Calculated properties

[r²SCAN+rVV10] Au2 Ca1 F12 [#115]: density of states effective mass for electrons = 2.8 m_0, CB effective density of states at room temperature = 1.1e+20 cm^-3, energy difference between the first and second conduction bands = 0.00 eV, effective hole mass = 4.5 m_0, hole DOS mass mdh = 10 m_0, NV (300 K) = 8.2e+20 cm^-3
[r2SCAN meta-GGA] Al1 B1 Li2 S4 [#82]: density of states effective mass for electrons = 0.44 m_0, CB effective density of states at room temperature = 7.4e+18 cm^-3, energy difference between the first and second conduction bands = 1.68 eV, effective hole mass = 1.1 m_0, hole DOS mass mdh = 1.1 m_0, NV (300 K) = 3e+19 cm^-3
[r²SCAN+U] VF3 [C2/c]: density of states effective mass for electrons = 11 m_0, CB effective density of states at room temperature = 9.5e+20 cm^-3, separation between the lowest conduction band and the next one of the same spin = 0.19 eV, separation between the spin-up and spin-down conduction band minima = 1.21 eV, effective hole mass = 7.8 m_0, hole DOS mass mdh = 6.3 m_0
[r²SCAN+U] Fe1 Li2 O3 [#12]: density of states effective mass for electrons = 6.5 m_0, CB effective density of states at room temperature = 4.1e+20 cm^-3, separation between the lowest conduction band and the next one of the same spin = 0.16 eV, effective hole mass = 4.2 m_0, hole DOS mass mdh = 12 m_0, NV (300 K) = 1.1e+21 cm^-3
[r2SCAN meta-GGA] AuInS2 [R-3m]: density of states effective mass for electrons = 0.23 m_0, CB effective density of states at room temperature = 2.7e+18 cm^-3, energy difference between the first and second conduction bands = 2.54 eV, effective hole mass = 0.63 m_0, hole DOS mass mdh = 3.9 m_0, NV (300 K) = 2e+20 cm^-3
[r²SCAN+rVV10] C7H5N5 [#11]: density of states effective mass for electrons = 8.7 m_0, CB effective density of states at room temperature = 6.5e+20 cm^-3, energy difference between the first and second conduction bands = 0.00 eV, effective hole mass = 2.8 m_0, hole DOS mass mdh = 3.3 m_0, NV (300 K) = 1.5e+20 cm^-3
[r²SCAN+rVV10] Ce2 Na1 Rb3 Te6 [#12]: density of states effective mass for electrons = 29 m_0, CB effective density of states at room temperature = 3.8e+21 cm^-3, energy difference between the first and second conduction bands = 0.00 eV, effective hole mass = 2.6 m_0, hole DOS mass mdh = 8.2 m_0, NV (300 K) = 5.9e+20 cm^-3
[r²SCAN+U] Cs1 F2 Fe9 Na1 O24 P6 [#2]: density of states effective mass for electrons = 3.0 m_0, CB effective density of states at room temperature = 1.3e+20 cm^-3, separation between the lowest conduction band and the next one of the same spin = 0.00 eV, hole DOS mass mdh = 18 m_0, NV (300 K) = 1.8e+21 cm^-3, valence-band separation Ev1 − Ev2 within the VBM spin channel = 0.28 eV
[r2SCAN meta-GGA] sodium metagallate [#166]: density of states effective mass for electrons = 0.33 m_0, CB effective density of states at room temperature = 4.8e+18 cm^-3, energy difference between the first and second conduction bands = 3.77 eV, effective hole mass = 1.6 m_0, hole DOS mass mdh = 12 m_0, NV (300 K) = 1.1e+21 cm^-3
[r²SCAN+U] Dy2 O5 V1 [#14]: density of states effective mass for electrons = 6.9 m_0, CB effective density of states at room temperature = 4.5e+20 cm^-3, separation between the lowest conduction band and the next one of the same spin = 0.01 eV, effective hole mass = 14 m_0, hole DOS mass mdh = 11 m_0, NV (300 K) = 9.2e+20 cm^-3
[r2SCAN meta-GGA] Ga1 O12 P4 Rb1 [#12]: density of states effective mass for electrons = 0.59 m_0, CB effective density of states at room temperature = 1.2e+19 cm^-3, energy difference between the first and second conduction bands = 0.83 eV, effective hole mass = 11 m_0, hole DOS mass mdh = 7.1 m_0, NV (300 K) = 4.7e+20 cm^-3
[r²SCAN+rVV10] H2 Mg4 O6 Zn1 [#164]: density of states effective mass for electrons = 0.40 m_0, CB effective density of states at room temperature = 6.3e+18 cm^-3, energy difference between the first and second conduction bands = 0.69 eV, effective hole mass = 3.2 m_0, hole DOS mass mdh = 5.5 m_0, NV (300 K) = 3.2e+20 cm^-3
[r2SCAN meta-GGA] Ba(XeF2)5(AsF6)2 [Fmmm]: density of states effective mass for electrons = 1.6 m_0, CB effective density of states at room temperature = 4.9e+19 cm^-3, energy difference between the first and second conduction bands = 0.24 eV, effective hole mass = 3.6 m_0, hole DOS mass mdh = 4.7 m_0, NV (300 K) = 2.6e+20 cm^-3
[r2SCAN meta-GGA] KNaTiF6 [P312]: density of states effective mass for electrons = 41 m_0, CB effective density of states at room temperature = 6.6e+21 cm^-3, energy difference between the first and second conduction bands = 0.00 eV, hole DOS mass mdh = 41 m_0, NV (300 K) = 6.6e+21 cm^-3, energy separation between the two highest valence bands = 0.00 eV
[r²SCAN+rVV10] Hf1 S3 Sn1 [#62]: density of states effective mass for electrons = 2.0 m_0, CB effective density of states at room temperature = 7.2e+19 cm^-3, energy difference between the first and second conduction bands = 0.00 eV, effective hole mass = 0.75 m_0, hole DOS mass mdh = 1.1 m_0, NV (300 K) = 3.1e+19 cm^-3
[r²SCAN+rVV10] C7H5BrO3 [#2]: density of states effective mass for electrons = 5.9 m_0, CB effective density of states at room temperature = 3.6e+20 cm^-3, energy difference between the first and second conduction bands = 0.20 eV, effective hole mass = 11 m_0, hole DOS mass mdh = 12 m_0, NV (300 K) = 1e+21 cm^-3